K4ZnAs2 (R-3m)
functional: r2SCAN + SOC
remark: The undoped crystal's own electrons and holes change the coefficient by 10 μV/K or more up to 10¹⁸ per cm³ at 900 K, and the second set's often at heavier doping and lower temperature too. Those values hang on the gap, and on giving electrons and holes the same relaxation time. r2SCAN usually makes a gap too narrow. HSE06 gives these bands a gap of 1.41 eV
intrinsic σ/τ at 900 K: 0.013 ×10¹⁸ per Ω m s

Nb2Ir2InSb (I-42d)
functional: r2SCAN + SOC
remark: The undoped crystal's own electrons and holes change the coefficient by 10 μV/K or more up to 10¹⁸ per cm³ at 600 K and up to 10¹⁹ at 900 K, and the second set's often at heavier doping and lower temperature too. Those values, of which some even have their sign reversed, hang on the gap, and on giving electrons and holes the same relaxation time. HSE06 gives these bands a gap of 1.00 eV
intrinsic a-axis conductivity normalised by the relaxation time τ at 300 K: 3.4e-05 ×10¹⁸ per Ω m s
intrinsic a-axis conductivity normalised by the relaxation time τ at 600 K: 0.025 ×10¹⁸ per Ω m s
intrinsic a-axis conductivity normalised by the relaxation time τ at 900 K: 0.30 ×10¹⁸ per Ω m s
ratio of c-axis electrical conductivity to relaxation time at 300 K without doping: 1.5e-05 ×10¹⁸ per Ω m s
ratio of c-axis electrical conductivity to relaxation time at 600 K without doping: 0.014 ×10¹⁸ per Ω m s
ratio of c-axis electrical conductivity to relaxation time at 900 K without doping: 0.18 ×10¹⁸ per Ω m s

TaCl4 (C2/m)
functional: r2SCAN + SOC
remark: The undoped crystal's own electrons and holes change the coefficient by 10 μV/K or more up to 10¹⁹ per cm³ at 900 K, and the second set's often at heavier doping and lower temperature too. Those values, of which some even have their sign reversed, hang on the gap, and on giving electrons and holes the same relaxation time. r2SCAN usually makes a gap too narrow. HSE06 gives these bands a gap of 2.09 eV; The holes are so heavy that they may hop rather than move in bands, which the calculation assumes
intrinsic conductivity per unit relaxation time (σ/τ) along the best-conducting principal axis at T = 900 K: 0.0034 ×10¹⁸ per Ω m s
intrinsic conductivity per relaxation time σ/τ at 900 K along the second most conductive axis: 0.0024 ×10¹⁸ per Ω m s
smallest principal value of intrinsic σ/τ at 900 K: 0.0010 ×10¹⁸ per Ω m s

BaCaZnTe3 (Cmcm)
functional: HSE06 + SOC
intrinsic σ/τ at 900 K: 8.5e-05 ×10¹⁸ per Ω m s

AgVTeO6 (P-31c)
functional: r2SCAN + SOC
remark: The undoped crystal's own electrons and holes change the coefficient by 10 μV/K or more up to 10¹⁹ per cm³ at 300 K, up to 10²⁰ at 600 K and up to 10²¹ at 900 K, and the second set's often at heavier doping and lower temperature too. Those values, of which some even have their sign reversed, hang on the gap, and on giving electrons and holes the same relaxation time. r2SCAN usually makes a gap too narrow. HSE06 gives these bands a gap of 1.08 eV
intrinsic σ/τ at 300 K: 0.20 ×10¹⁸ per Ω m s
intrinsic σ/τ at 600 K: 2.1 ×10¹⁸ per Ω m s
intrinsic σ/τ at 900 K: 5.4 ×10¹⁸ per Ω m s

CuRhS2 (R-3m)
functional: HSE06 + SOC
intrinsic a-axis conductivity normalised by the relaxation time τ at 900 K: 0.00082 ×10¹⁸ per Ω m s
ratio of c-axis electrical conductivity to relaxation time at 900 K without doping: 0.0011 ×10¹⁸ per Ω m s

Cu2HgSiS4 (I-42m)
functional: r2SCAN + SOC
remark: The undoped crystal's own electrons and holes change the coefficient by 10 μV/K or more up to 10¹⁸ per cm³ at 600 K and up to 10¹⁹ at 900 K, and the second set's often at heavier doping and lower temperature too. Those values, of which some even have their sign reversed, hang on the gap, and on giving electrons and holes the same relaxation time. r2SCAN usually makes a gap too narrow. HSE06 gives these bands a gap of 1.56 eV
intrinsic σ/τ at 600 K: 0.0098 ×10¹⁸ per Ω m s
intrinsic σ/τ at 900 K: 0.17 ×10¹⁸ per Ω m s

Ba3Sb2P (P-62m)
functional: HSE06 + SOC
intrinsic a-axis conductivity normalised by the relaxation time τ at 300 K: 3.2e-06 ×10¹⁸ per Ω m s
intrinsic a-axis conductivity normalised by the relaxation time τ at 600 K: 0.0034 ×10¹⁸ per Ω m s
intrinsic a-axis conductivity normalised by the relaxation time τ at 900 K: 0.042 ×10¹⁸ per Ω m s
ratio of c-axis electrical conductivity to relaxation time at 300 K without doping: 3.1e-05 ×10¹⁸ per Ω m s
ratio of c-axis electrical conductivity to relaxation time at 600 K without doping: 0.041 ×10¹⁸ per Ω m s
ratio of c-axis electrical conductivity to relaxation time at 900 K without doping: 0.60 ×10¹⁸ per Ω m s